{"formula": "Ni2RhZn2", "sg": "C2/m, monoclinic", "xc": "DFT-r2SCAN", "unscreened plasma energy of free electrons [eV]": 4.45, "least unscreened plasma energy over polarisations [eV]": 3.53, "plasmonic quality −ε1/ε2 at 633 nm": 0.39, "sunlight absorbed by an opaque piece [%]": 35, "daylight through a 10 nm film [%]": 22, "width of hyperbolic range [eV]": 0.00}
{"formula": "hexagonal diplatinum silicide", "xc": "DFT-r2SCAN", "unscreened plasma energy of free electrons [eV]": 3.97, "least unscreened plasma energy over polarisations [eV]": 3.66, "lowest plasmon [eV]": 15.87, "sunlight absorbed by an opaque piece [%]": 47, "daylight through a 10 nm film [%]": 15, "width of hyperbolic range [eV]": 0.11}
{"formula": "NbO2", "sg": "I41/amd", "xc": "DFT-r2SCAN", "unscreened plasma energy of free electrons [eV]": 5.03, "least unscreened plasma energy over polarisations [eV]": 2.02, "lowest plasmon [eV]": 2.66, "width of clear window above plasmon [eV]": 1.28, "sunlight absorbed by an opaque piece [%]": 39, "daylight through a 10 nm film [%]": 57}
{"formula": "NbNiGa", "sg": "P-6m2, hexagonal", "xc": "DFT-r2SCAN", "unscreened plasma energy of free electrons [eV]": 2.85, "least unscreened plasma energy over polarisations [eV]": 2.16, "lowest plasmon [eV]": 18.97, "sunlight absorbed by an opaque piece [%]": 43, "daylight through a 10 nm film [%]": 16, "width of hyperbolic range [eV]": 0.00}
{"formula": "ScMg3Pt4", "sg": "Pmma, orthorhombic", "xc": "DFT-r2SCAN", "unscreened plasma energy of free electrons [eV]": 5.96, "least unscreened plasma energy over polarisations [eV]": 5.15, "lowest plasmon [eV]": 13.84, "plasmonic quality −ε1/ε2 at 633 nm": 0.81, "sunlight absorbed by an opaque piece [%]": 31, "daylight through a 10 nm film [%]": 29}
{"formula": "LaNi4Ge2", "sg": "R-3m, rhombohedral", "xc": "DFT-r2SCAN", "unscreened plasma energy of free electrons [eV]": 4.21, "least unscreened plasma energy over polarisations [eV]": 2.85, "lowest plasmon [eV]": 14.52, "plasmonic quality −ε1/ε2 at 633 nm": 0.29, "sunlight absorbed by an opaque piece [%]": 41, "daylight through a 10 nm film [%]": 33}
{"formula": "Y3Mg3Cu2Ga", "sg": "P-62m, hexagonal", "xc": "DFT-r2SCAN", "unscreened plasma energy of free electrons [eV]": 3.50, "least unscreened plasma energy over polarisations [eV]": 2.66, "lowest plasmon [eV]": 12.49, "plasmonic quality −ε1/ε2 at 633 nm": 0.31, "sunlight absorbed by an opaque piece [%]": 37, "daylight through a 10 nm film [%]": 25}
{"formula": "CaAgZnGe2", "sg": "I-4m2, tetragonal", "xc": "DFT-r2SCAN", "unscreened plasma energy of free electrons [eV]": 4.78, "least unscreened plasma energy over polarisations [eV]": 4.38, "lowest plasmon [eV]": 14.08, "sunlight absorbed by an opaque piece [%]": 49, "daylight through a 10 nm film [%]": 32, "width of hyperbolic range [eV]": 0.17}
{"formula": "Ca2IrPt3Al4", "sg": "P-4m2, tetragonal", "xc": "DFT-r2SCAN", "unscreened plasma energy of free electrons [eV]": 4.33, "least unscreened plasma energy over polarisations [eV]": 3.76, "lowest plasmon [eV]": 15.11, "plasmonic quality −ε1/ε2 at 633 nm": 0.43, "sunlight absorbed by an opaque piece [%]": 35, "daylight through a 10 nm film [%]": 28}
{"formula": "Ba2Pd7Al12", "sg": "P-6, hexagonal", "xc": "DFT-r2SCAN", "unscreened plasma energy of free electrons [eV]": 3.21, "least unscreened plasma energy over polarisations [eV]": 2.05, "lowest plasmon [eV]": 12.97, "plasmonic quality −ε1/ε2 at 633 nm": 0.23, "sunlight absorbed by an opaque piece [%]": 40, "daylight through a 10 nm film [%]": 29}
{"formula": "PdAu2Al6", "sg": "Immm, orthorhombic", "xc": "DFT-r2SCAN", "unscreened plasma energy of free electrons [eV]": 7.73, "least unscreened plasma energy over polarisations [eV]": 7.64, "lowest plasmon [eV]": 2.46, "width of clear window above plasmon [eV]": 0.00, "plasmonic quality −ε1/ε2 at 633 nm": 4.5, "sunlight absorbed by an opaque piece [%]": 23}
{"formula": "Zr2AgC", "sg": "Cmcm, orthorhombic", "xc": "DFT-r2SCAN", "unscreened plasma energy of free electrons [eV]": 3.03, "least unscreened plasma energy over polarisations [eV]": 2.49, "lowest plasmon [eV]": 14.85, "plasmonic quality −ε1/ε2 at 633 nm": 0.10, "sunlight absorbed by an opaque piece [%]": 47, "daylight through a 10 nm film [%]": 33}
{"formula": "Mg2Zr2Ir3", "sg": "R-3m", "xc": "DFT-r2SCAN", "unscreened plasma energy of free electrons [eV]": 4.02, "least unscreened plasma energy over polarisations [eV]": 3.40, "lowest plasmon [eV]": 14.18, "plasmonic quality −ε1/ε2 at 633 nm": 0.11, "sunlight absorbed by an opaque piece [%]": 44, "daylight through a 10 nm film [%]": 32}
{"formula": "PaCu2Sn", "sg": "P63/mmc, hexagonal", "xc": "DFT-r2SCAN", "unscreened plasma energy of free electrons [eV]": 1.69, "least unscreened plasma energy over polarisations [eV]": 1.06, "lowest plasmon [eV]": 14.50, "sunlight absorbed by an opaque piece [%]": 47, "daylight through a 10 nm film [%]": 27, "width of hyperbolic range [eV]": 0.00}
{"formula": "Mg2AgIn", "sg": "I4/mmm, tetragonal", "xc": "DFT-r2SCAN", "unscreened plasma energy of free electrons [eV]": 7.60, "least unscreened plasma energy over polarisations [eV]": 7.41, "lowest plasmon [eV]": 11.11, "plasmonic quality −ε1/ε2 at 633 nm": 1.1, "sunlight absorbed by an opaque piece [%]": 18, "daylight through a 10 nm film [%]": 17}
{"formula": "LaYPt2", "sg": "Amm2, orthorhombic", "xc": "DFT-r2SCAN", "unscreened plasma energy of free electrons [eV]": 4.58, "least unscreened plasma energy over polarisations [eV]": 3.58, "lowest plasmon [eV]": 12.03, "sunlight absorbed by an opaque piece [%]": 46, "daylight through a 10 nm film [%]": 30, "width of hyperbolic range [eV]": 0.00}
{"formula": "Ag5Te4", "sg": "I4/m, tetragonal", "xc": "DFT-r2SCAN", "unscreened plasma energy of free electrons [eV]": 3.58, "least unscreened plasma energy over polarisations [eV]": 3.41, "lowest plasmon [eV]": 1.65, "width of clear window above plasmon [eV]": 0.00, "sunlight absorbed by an opaque piece [%]": 50, "daylight through a 10 nm film [%]": 40}
{"formula": "LaCu3Zn", "sg": "I4mm, tetragonal", "xc": "DFT-r2SCAN", "unscreened plasma energy of free electrons [eV]": 4.26, "least unscreened plasma energy over polarisations [eV]": 3.94, "lowest plasmon [eV]": 11.90, "plasmonic quality −ε1/ε2 at 633 nm": 0.94, "sunlight absorbed by an opaque piece [%]": 32, "daylight through a 10 nm film [%]": 35}
{"formula": "Pd3CuTe", "sg": "P21/m, monoclinic", "xc": "DFT-r2SCAN", "unscreened plasma energy of free electrons [eV]": 4.16, "least unscreened plasma energy over polarisations [eV]": 3.23, "lowest plasmon [eV]": 13.46, "plasmonic quality −ε1/ε2 at 633 nm": 0.28, "sunlight absorbed by an opaque piece [%]": 40, "daylight through a 10 nm film [%]": 28}
{"formula": "SrPdIn5", "sg": "P4/mmm, tetragonal", "xc": "DFT-r2SCAN", "unscreened plasma energy of free electrons [eV]": 5.54, "least unscreened plasma energy over polarisations [eV]": 4.92, "lowest plasmon [eV]": 11.42, "plasmonic quality −ε1/ε2 at 633 nm": 0.97, "sunlight absorbed by an opaque piece [%]": 27, "daylight through a 10 nm film [%]": 22}
{"formula": "BaNi5P3", "sg": "Cmcm, orthorhombic", "xc": "DFT-r2SCAN", "unscreened plasma energy of free electrons [eV]": 2.62, "least unscreened plasma energy over polarisations [eV]": 2.06, "lowest plasmon [eV]": 22.35, "plasmonic quality −ε1/ε2 at 633 nm": 0.09, "sunlight absorbed by an opaque piece [%]": 45, "daylight through a 10 nm film [%]": 31}
{"formula": "SmCo2B2", "sg": "I4/mmm, tetragonal", "xc": "DFT-r2SCAN", "unscreened plasma energy of free electrons [eV]": 4.17, "least unscreened plasma energy over polarisations [eV]": 3.77, "lowest plasmon [eV]": 14.34, "sunlight absorbed by an opaque piece [%]": 47, "daylight through a 10 nm film [%]": 30, "width of hyperbolic range [eV]": 0.00}
{"formula": "Sr2MgIr3As4", "sg": "P-4m2", "xc": "DFT-r2SCAN", "unscreened plasma energy of free electrons [eV]": 4.09, "least unscreened plasma energy over polarisations [eV]": 2.95, "lowest plasmon [eV]": 16.76, "plasmonic quality −ε1/ε2 at 633 nm": 0.34, "sunlight absorbed by an opaque piece [%]": 45, "daylight through a 10 nm film [%]": 50}
{"formula": "LaZn9Ga3", "sg": "C2/m, monoclinic", "xc": "DFT-r2SCAN", "unscreened plasma energy of free electrons [eV]": 5.43, "least unscreened plasma energy over polarisations [eV]": 4.62, "lowest plasmon [eV]": 12.76, "plasmonic quality −ε1/ε2 at 633 nm": 0.63, "sunlight absorbed by an opaque piece [%]": 25, "daylight through a 10 nm film [%]": 11}